Simulation summary

Within PBEsol+DMFT, cubic V (Im-3m) is found to have an electronic heat capacity coefficient of 5.309 mJ/(mol K²). As measured, V (Im-3m) has a Sommerfeld coefficient of 8.95 mJ/(mol K²).
Within PBEsol+DMFT, the (0001) surface of VPt3 (P63/mmc) (8.9 Å film) is found to have an electronic heat capacity coefficient of 15.904 mJ/(mol K²).
A (101) slab of tetragonal intermetallic PdTl2 (I4/mcm) (6.5 Å film) was studied in PBEsol+DMFT, where its electronic heat capacity coefficient equals 2.688 mJ/(mol K²).
trigonal Se2 Te2 V1 W1 (P3m1) (on the lattice of TaWSe2Te2) was studied in PBEsol+DMFT, where its electronic heat capacity coefficient equals 22.620 mJ/(mol K²).